DFT results

phonons at Γ and the response to a field (r²SCAN+rVV10) run on rhombohedral K3Au3P2 (R-3m), temperature: 600, carriers: holes, doping: 19 finished: static permittivity, as AMSET was given it = 13.2, polar phonon's effective energy = 16 meV
phonons at Γ and the response to a field (r²SCAN+rVV10) run on NaSbTe2 (R-3m), temperature: 600, carriers: holes, doping: 19 finished: static permittivity, as AMSET was given it = 66.3, polar phonon's effective energy = 20 meV
phonons at Γ and the response to a field (r²SCAN+rVV10) run on MgSb2I2 (R-3m), temperature: 300, bands: hse06, carriers: holes, doping: 19 finished: static permittivity, as AMSET was given it = 8.7, polar phonon's effective energy = 23 meV